DFT results

Task: estimate the r2SCAN meta-GGA result for Pb2Sn4SSe5 (Cm).
Answer: volume of the conventional unit cell 673.3 Å³, number of formula units Z 2 and volume per atom 28.05 Å³

Task: estimate the PET-MAD-S 1.6 (machine-learned potential) result for Ag2NiSn (P4/nmm).
Answer: volume of the conventional unit cell (Z = 2) 133.1 Å³

Q: What does SCAN give for La3Au3AsP2H3 (R3)?
A: The volume of the conventional unit cell (hexagonal axes, 36 atoms) is 639.1 Å³.

Q: What does DFT-LDA give for β-FeSe (P4/nmm) (remark: doubtful: the cells may be in different spin or electronic states, so their differences needn't come from the stated change)?
A: The volume of the conventional unit cell is 68.99 Å³, the number of formula units Z is 2 and the volume per atom is 17.25 Å³.

Task: estimate the HSEsol result for magnesium mercury selenide (Mg2HgSe3) (Cc).
Answer: volume of the conventional unit cell 639.6 Å³ and number of atoms in the cell 24

Task: estimate the r2SCAN+rVV10 result for intermetallic NaGaSn2 (C222_1).
Answer: volume of the conventional unit cell (Z = 4) 424.2 Å³

Task: estimate the HSE06 hybrid DFT result for intermetallic RuRhNiIr (Cmm2).
Answer: volume of the conventional unit cell (8 atoms) 106.5 Å³

Q: What does r2SCAN meta-GGA give for Hf2SiSe2 (R-3m)?
A: The volume of the conventional unit cell (hexagonal axes, Z = 3) is 347.9 Å³.

Q: What does SevenNet-0 (machine-learned potential) give for calcium vanadium oxide (CaV2O4) (Fd-3m)?
A: The volume of the conventional unit cell is 707.6 Å³ and the number of formula units Z is 8.

Q: What does DFT (PBEsol) give for V3In (Cmmm)?
A: The volume of the conventional unit cell (8 atoms) is 120.2 Å³.

Q: What does EAM (force field) give for Zr2Ag (Fmmm) (remark: doubtful: it relaxed to a cell whose proportions differ from the given one's by over 8%)?
A: The volume of the conventional unit cell is 256.8 Å³, the number of formula units Z is 4 and the volume per atom is 21.40 Å³.

Q: What does DFT (PBE) give for thallium indium phosphide (TlInP2) (R3m)?
A: The volume of the conventional unit cell (hexagonal axes, 12 atoms) is 329.8 Å³.